First-principles data

## Cs2GeI2Cl4 (space group I4/mmm)
r2SCAN results
net moment: 0.00 μB/formula unit

## Au₃Ca₂ (space group Immm)
r2SCAN results
total magnetic moment per formula unit: 0.00 μB

## O₂Pu₂S (space group P3̄m1)
HSE06 results
remark: other calculations of this phase find no net moment
magnetic moment: 10.0 μB per formula unit

## P₂Sn (space group P4̄2₁m)
HSE06 results
total magnetic moment: 0.00 μB per formula unit